Calculated properties

hexagonal BiTlS$_{2}$ [P$\bar{6}$m2, hexagonal]
functional: PET-OMAD-S (machine-learned potential)
volume of the unit cell: 118.0 Å³
number of atoms in the cell: 4
volume per atom: 29.49 Å³

orthorhombic CuSrO$_{2}$
functional: r²SCAN+rVV10
cell volume V: 212.8 Å³
number of atoms in the cell: 16
volume per atom: 13.30 Å³

tetragonal HgMg$_{5}$Si [P4/mmm, tetragonal]
functional: r2SCAN
unit-cell volume: 144.8 Å³
number of atoms in the cell: 7

orthorhombic HgMg$_{4}$Se$_{2}$Te$_{3}$ [Imm2, orthorhombic]
functional: PBEsol
unit-cell volume: 609.8 Å³
number of formula units Z: 2

orthorhombic SnPd$_{4}$Y [Pbam, orthorhombic]
functional: r2SCAN
conventional cell volume: 221.3 Å³
number of atoms in the cell: 12

KMnFeF6 [F-43m]
functional: r²SCAN+rVV10
unit cell volume (36 atoms): 512.6 Å³

rock-salt GeSe
functional: LC-ωPBE
remark: doubtful: the cell's symmetry or starting geometry may have kept it from a lower structure
cell volume V (8 atoms): 173.8 Å³

monoclinic Ni$_{3}$Zn$_{10}$O$_{16}$ [P2/m, monoclinic]
functional: r²SCAN+U
unit cell volume: 581.7 Å³
number of atoms in the cell: 58

monoclinic FeMnZnO$_{4}$ [C2/c, monoclinic]
functional: r²SCAN+U
cell volume V (28 atoms): 301.3 Å³
volume per atom: 10.76 Å³

tetragonal Ta$_{4}$N$_{5}$ [I4/m, tetragonal]
functional: PBEsol
cell volume (18 atoms): 198.2 Å³

C2F4 [P21/c]
functional: r²SCAN+rVV10
unit-cell volume: 139.1 Å³
number of formula units Z: 2
volume per atom: 11.59 Å³

hexagonal Al$_{3}$InTe$_{4}$ [P6$_{3}$mc, hexagonal]
functional: r²SCAN+D3(BJ)
volume of the conventional unit cell: 517.4 Å³
number of formula units Z: 2
volume per atom: 32.34 Å³

cubic Nb$_{3}$TiCN$_{3}$ [Pm$\bar{3}$m, cubic]
functional: HSEsol
unit cell volume (8 atoms): 81.80 Å³

orthorhombic CsIO$_{3}$ [Pmn2$_{1}$, orthorhombic]
functional: HSE06
cell volume V (Z = 2): 213.2 Å³

Sr3IrN3 [P63/m]
functional: r2SCAN
volume of the conventional unit cell: 271.5 Å³
number of formula units Z: 2

tetragonal Ba$_{7}$B$_{30}$ [P4/mmm, tetragonal]
functional: r²SCAN+rVV10
volume of the unit cell: 492.5 Å³
number of atoms in the cell: 37
volume per atom: 13.31 Å³

tetragonal Ru$_{2}$PaGe$_{2}$ [I4/mmm, tetragonal]
functional: r2SCAN
unit-cell volume: 175.1 Å³
number of formula units Z: 2
volume per atom: 17.51 Å³

tetragonal Pd$_{5}$CoTe [P4/mmm, tetragonal]
functional: r2SCAN
volume of the conventional unit cell: 116.1 Å³
number of formula units Z: 1

orthorhombic WMo$_{3}$S$_{8}$ [Imm2, orthorhombic]
functional: GFN1-xTB (tight binding)
remark: doubtful: it relaxed to a cell whose proportions differ from the given one's by over 8%
unit cell volume (24 atoms): 421.7 Å³
volume per atom: 17.57 Å³

ScAlSe₂Br₂ [P3̄m1]
functional: r²SCAN+D4
conventional cell volume (12 atoms): 328.8 Å³

cubic ZnGaYLa [F$\bar{4}$3m, cubic]
functional: r²SCAN+D3(BJ)
unit-cell volume: 388.8 Å³
number of atoms in the cell: 16

trigonal Zn$_{2}$LaBaSi$_{2}$ [P$\bar{3}$m1, trigonal]
functional: r²SCAN+SOC
unit cell volume: 147.6 Å³
number of formula units Z: 1

rhombohedral Al$_{2}$Co$_{4}$TaHf [R$\bar{3}$m, rhombohedral]
functional: r2SCAN
cell volume (hexagonal axes, 24 atoms): 318.0 Å³
volume per atom: 13.25 Å³

trigonal Al$_{2}$GaPAs$_{2}$ [P3m1, trigonal]
functional: PET-OMat-S (machine-learned potential)
unit cell volume (Z = 1): 135.9 Å³